First-principles data

When Rb4SeTe (R-3m) is calculated with WC, the conventional cell volume (hexagonal axes) is 830.1 Å³, the number of formula units Z is 3 and the volume per atom is 46.12 Å³.

We ran DFT (PBEsol) on TiMo3N4 (P2/m) and found that its unit-cell volume (Z = 1) is 77.54 Å³.

When PbI2 (lead iodide) (Fd-3m) is calculated with DFT (PBE), the unit cell volume is 2328 Å³, the number of atoms in the cell is 48 and the volume per atom is 48.49 Å³.

When BeCd3S3Se (R3m) is calculated with PET-OMAD-S (machine-learned potential), the cell volume (hexagonal axes) is 546.9 Å³ and the number of atoms in the cell is 24.

We ran rVV10 on AuO2 (P42/mnm) (remark: doubtful) and found that its volume of the conventional unit cell (6 atoms) is 74.51 Å³ and its volume per atom is 12.42 Å³.

When AlRh2Zn (P4/mmm) is calculated with r2SCAN meta-GGA, the unit cell volume (4 atoms) is 52.83 Å³ and the volume per atom is 13.21 Å³.

When ZnSe (Fm-3m) is calculated with PBE+D3(BJ), the unit cell volume (8 atoms) is 148.3 Å³.

We ran r2SCAN meta-GGA on C3Cs2Hf4O6Zr2 (P2_1/c) and found that its unit cell volume (34 atoms) is 538.6 Å³.

When CeScSi (I4/mmm) is calculated with DFT (PBEsol), the unit cell volume (12 atoms) is 271.1 Å³.

When AsBa4Pt (I4/mcm) is calculated with r2SCAN meta-GGA, the cell volume V (24 atoms) is 954.2 Å³.

When scheelite lutetium orthovanadate is calculated with DFT (PBEsol), the volume of the unit cell is 269.7 Å³ and the number of formula units Z is 4.

When ordered Sn0.5Si0.5P (I-42d) is calculated with MS1, the volume of the unit cell (16 atoms) is 345.8 Å³ and the volume per atom is 21.62 Å³.

When AgF8Y2 (C2/m) is calculated with r2SCAN meta-GGA, the conventional cell volume is 319.1 Å³ and the number of formula units Z is 2.

We ran r2SCAN meta-GGA on Al2Au3Mn (Cmmm) and found that its conventional cell volume (24 atoms) is 387.4 Å³.

When GaMn2Ni2 (R-3m) is calculated with r2SCAN meta-GGA, the unit cell volume (hexagonal axes, Z = 3) is 186.4 Å³ and the volume per atom is 12.43 Å³.

When CdS3Zn2 (Imm2) is calculated with HSE06 hybrid DFT, the unit cell volume is 259.7 Å³ and the number of formula units Z is 2.

When KAg(OH)2 (C2/m) is calculated with HSE06 hybrid DFT, the volume of the unit cell (Z = 2) is 182.6 Å³.

We ran HSE06 hybrid DFT on AuGa2La3 (P4/mmm) and found that its cell volume is 162.2 Å³ and its number of atoms in the cell is 6.

We ran DFT (PBEsol) on CuFe2Zr3 (Cmmm) and found that its conventional cell volume is 189.4 Å³, its number of formula units Z is 2 and its volume per atom is 15.78 Å³.

When HfTi3N4 (P4/mmm) is calculated with DFT (PBE), the unit cell volume is 81.95 Å³ and the number of atoms in the cell is 8.

When LiNi2FeO6 (R3) is calculated with r2SCAN+U, the unit-cell volume (hexagonal axes, Z = 3) is 271.2 Å³ and the volume per atom is 9.040 Å³.

When LaNbO6Sr2 (C2/m) is calculated with r2SCAN meta-GGA, the unit cell volume (Z = 2) is 303.8 Å³.

We ran rev-vdW-DF2 on α-tantalum hemicarbide (P-3m1) and found that its cell volume is 41.46 Å³, its number of atoms in the cell is 3 and its volume per atom is 13.82 Å³.

We ran PBE+U on O6Sr2TiZr (I4/m) and found that its conventional cell volume is 263.9 Å³ and its number of atoms in the cell is 20.